Simulation summary

barium manganese trioxide (No. 185), at 600 kelvin by r2SCAN+U => κ_L ∥ a (within one 100 nm grain) 1.2 W/(m K), lattice thermal conductivity κ_L of an individual 100 nm crystallite along the b axis 1.2 W/(m K), κ_L along c in a single 100 nm grain 14 W/(m K)
AgHg2AlTe4 (I-42m), at 1.5 GPa by LDA => V/N 30.2 A^3/atom
Mg2CdO3 (No. 164), substitutional N impurity at the O site, 2d site at (1/3, 2/3, 0.81) by r2SCAN with HSE06 band edges => full width at half maximum of the emission band at 300 K for hole capture at charge -1 0.54 eV
Sr6Pd2In (Immm) by r²SCAN => net magnetization 0.10 μ_B/atom
Y3Ir2PtSn3 (P-62m) by r²SCAN => modulus of rigidity 38.8 GPa, E-modulus 106 GPa, Poisson ratio (ν) 0.36, theoretical density 10.4 g/cm^3, bulk modulus −V(∂P/∂V) 123 GPa, universal elastic anisotropy index 5.7
TaNb4Fe4Ge4(231) surface (No. 87) by r²SCAN => surface energy 2.01 J/m2
Ti2Fe2Co2GaAl (No. 115) by r²SCAN => K_0 210 GPa
ICl3 (P21/c), Se on Cl's site, site 4e at 0.29 0.08 0.32 by HSE06 => (+1/0) charge transition level above the VBM 1.13 eV, (+1/0) charge transition level below the CBM 1.76 eV, (0/−1) charge transition level above the VBM 1.62 eV, (0/−1) charge transition level below the CBM 1.27 eV
Zr3O3N2 (No. 63), N vacancy by r2SCAN with HSE06 band edges => zero-phonon transition energy for hole capture by the q = +1 defect 2.19 eV, relaxation energy for hole capture in charge state +1 0.74 eV, ⟨ħω⟩ (h⁺ capture, initial q = +1) 60 meV, lower-bound Huang-Rhys factor for capture of a hole by the defect with charge +1 12.3, classical hole capture barrier (q = +1) 0.71 eV, emission peak energy for radiative hole capture in charge state +1 1.45 eV
LiAgPbTe2 (No. 156), gap: HSE06, wavelength: 365, period: 100, width: 30, height: 150 by Meep, on r2SCAN with the gap of HSE06 => polarization extinction ratio (PER) of the wire grid at 365 nm 44.3 dB, TM transmittance of the wire-grid polarizer at 365 nm 62 %
BaMg2Zn2Ge2 (No. 166) by r²SCAN => ε_2 at 3 eV excluding the intraband (Drude) term 22, ε_2 at 5 eV excluding the intraband (Drude) term 5.1
Mn5Os (No. 65) by PBEsol (remark: doubtful) => polycrystalline longitudinal elastic wave velocity v_l 5.588 km/s, shear sound speed (polycrystalline) 3.397 km/s, Debye temperature Θ_D from the average sound velocity 497.7 K
Ag2VO2(AsO4) (P-1) by r²SCAN => energy above the convex hull 1 meV per atom, cohesion energy 4.45 eV atom⁻¹, theoretical density 5.56 g/cm^3
Sr4PdAg2 (No. 12) by r²SCAN => closest Ag–Ag contact distance 2.87 Å, minimum strontium–palladium bond distance d_min 3.02 Å
Sr3Zr2O7 (No. 139) by a search for surface states (r2SCAN) => calculated in-gap extent of unoccupied surface states below the bulk CBM 0.08 eV, calculated extension of filled surface states into the gap from the valence band edge 0.00 eV, calculated combined extension of occupied and unoccupied surface states into the gap 0.08 eV
TiNi9Ga2 (No. 123) by r²SCAN => relative change in magnetic moment per unit volumetric strain, (dM/M)/(dV/V) 1.39, bulk modulus −V(∂P/∂V) 207 GPa
zinc-blende boron nitride by r²SCAN => mean coefficient of linear thermal expansion at 1300 K 5.8 10⁻⁶/K
dicesium telluride(012) surface (No. 62) by r2SCAN+rVV10 => surface energy 0.29 J/m2
CoPdP (P4/nmm), holes by r2SCAN + spin-orbit coupling (remark: The undoped crystal's own electrons and holes change the coefficient by 10 μV/K or more up to 10²¹ per cm³ at 300 K, up to 10²¹ at 600 K and up to 10²¹ at 900 K, and the second set's often at heavier doping and lower temperature too. Those values, of which some even have their sign reversed, hang on the overlap, and on giving electrons and holes the same relaxation time. r2SCAN can close a real gap. HSE06 gives these bands no gap) => thermoelectric power at 600 K and a carrier density of 1e+18 cm⁻³ -37 μV K⁻¹, thermoelectric power at 600 K and a carrier density of 1e+19 cm⁻³ -37 μV K⁻¹, thermoelectric power at 600 K and a carrier density of 1e+20 cm⁻³ -36 μV K⁻¹, thermoelectric power at 600 K and a carrier density of 1e+21 cm⁻³ -9 μV K⁻¹
HfAg5 (No. 123), under biaxial strain of +1% in the (001) plane by r²SCAN (remark: doubtful) => elastic strain energy 1.161 meV per atom
monoclinic V6C5(110) surface (No. 12), film 8.4 angstroms in thickness by vdW-DF2 => vacuum work function 3.99 eV
Ca2WO5 (No. 14) by r²SCAN => average net Bader charge per Ca atom 1.61 e, average net Bader charge per W atom 3.14 e, average net Bader charge per O atom -1.27 e
Sc5Pt6Al (No. 71) by r²SCAN => V/N 17.1 A^3/atom
TiV2Cu (No. 99) by r²SCAN => average interband contribution to Im(ε) in the 800–2500 nm range 45